According to r²SCAN+D4, Cl4O3SSe (P-3) has a unit cell volume (18 atoms) of 401.0 Å³ and a volume per atom of 22.28 Å³.
According to PET-OMAD-S (machine-learned potential), Ag2CaSe4Sn (I-42m) has a unit cell volume (Z = 2) of 451.1 Å³.
According to DFT (r2SCAN), Hf3InRu4 (C2/m) has a unit cell volume of 266.5 Å³ and a number of formula units Z of 2.
According to DFT (r2SCAN), As2Mn3Sc3Si (P-62m) has a unit cell volume (9 atoms) of 148.0 Å³.
At the AM05 level, Co3GeSi2Ti3 (P-6) shows a unit cell volume of 114.8 Å³, a number of formula units Z of 1 and a volume per atom of 12.76 Å³.
According to DFT (PBEsol), Br4Cs2I2Tc (I4/mmm) has a unit cell volume (18 atoms) of 616.4 Å³ and a volume per atom of 34.24 Å³.
According to PET-OMat-S (machine-learned potential), CoPt4Ru2Ti (P4/mmm) (remark: not the ground state) has a cell volume (8 atoms) of 115.8 Å³.
At the PBE+D3 level, fluorite-type O2Si (Fm-3m) shows a volume of the conventional unit cell of 95.37 Å³, a number of formula units Z of 4 and a volume per atom of 7.947 Å³.
At the PET-OMat-S (machine-learned potential) level, CGePb2 (Pm) shows a volume of the conventional unit cell of 184.6 Å³ and a number of formula units Z of 2.
At the DFT (PBEsol) level, Ag2CoF5 (C2/c) shows a volume of the conventional unit cell (Z = 4) of 408.6 Å³.
According to DFT (r2SCAN), Al3C4HfSc (P63mc) has a unit cell volume of 212.8 Å³ and a number of formula units Z of 2.
At the DFT (r2SCAN) level, GaNbNi (P-6m2) shows a unit cell volume of 42.72 Å³ and a number of atoms in the cell of 3.
At the DFT (PBE) level, ClKO4 (I-42m) shows a unit cell volume of 220.7 Å³, a number of atoms in the cell of 12 and a volume per atom of 18.39 Å³.
According to DFT (PBEsol), Ag2BiGaTe4 (I-4) has a conventional cell volume of 532.7 Å³, a number of atoms in the cell of 16 and a volume per atom of 33.29 Å³.
According to AM05, ClH2S2Y (P21/m) has a conventional cell volume of 219.2 Å³ and a number of atoms in the cell of 12.
At the hybrid DFT (HSE06) level, NiSn (Pm-3m) shows a cell volume V (Z = 1) of 31.57 Å³.
At the EAM (force field) level, AgCo4Ti5 (P4/mmm) (remark: doubtful: it relaxed to a cell whose proportions differ from the given one's by over 8%) shows a unit-cell volume (10 atoms) of 149.1 Å³ and a volume per atom of 14.91 Å³.
At the r²SCAN+rVV10 level, BiSe2 (C2/m) shows a cell volume V of 667.7 Å³, a number of formula units Z of 8 and a volume per atom of 27.82 Å³.
At the r²SCAN+U level, trirutile O6Ta2V shows a volume of the unit cell (18 atoms) of 208.8 Å³.
According to DFT (r2SCAN), LaMg3 (P63/mmc) has a volume of the unit cell of 220.8 Å³ and a number of formula units Z of 2.
At the DFT (r2SCAN) level, AlCo28 (I-43m) shows a unit cell volume of 633.9 Å³ and a number of atoms in the cell of 58.
At the DFT (PBEsol) level, Au9CuAg2 (Cmmm) shows a cell volume V (Z = 2) of 396.1 Å³.
At the DFT (r2SCAN) level, Al2LaO6Y (I-42m) shows a unit cell volume of 209.8 Å³, a number of formula units Z of 2 and a volume per atom of 10.49 Å³.
At the DFT (r2SCAN) level, Sc2Mn12P7 (P-6) shows a volume of the conventional unit cell of 274.1 Å³ and a number of formula units Z of 1.
At the rev-vdW-DF2 level, GeMgTe3 (Pm) shows a cell volume V of 600.6 Å³ and a number of formula units Z of 4.
At the DFT (r2SCAN) level, Co5PtTiW (Pmm2) shows a cell volume of 94.94 Å³ and a number of formula units Z of 1.
At the DFT (PBEsol) level, In2NbO8P (Amm2) shows a unit cell volume (24 atoms) of 321.1 Å³ and a volume per atom of 13.38 Å³.
At the DFT (PBEsol) level, AsBaInO6Sr (F-43m) shows a volume of the conventional unit cell (40 atoms) of 506.6 Å³ and a volume per atom of 12.67 Å³.
At the DFT (r2SCAN) level, Ca2Pd5Ge2 (P4/mmm) shows a unit cell volume of 161.8 Å³ and a number of atoms in the cell of 9.
At the PET-MAD-S 1.6 (machine-learned potential) level, Ba2ZnF6 (P-3m1) shows a conventional cell volume (9 atoms) of 130.4 Å³.
According to DFT (LDA), C5H3Cl2HgI2P (C2/c) has a conventional cell volume of 2130 Å³, a number of formula units Z of 8 and a volume per atom of 19.02 Å³.
At the DFT (PBEsol) level, C4TiV4 (C2/m) shows a conventional cell volume (Z = 2) of 176.6 Å³.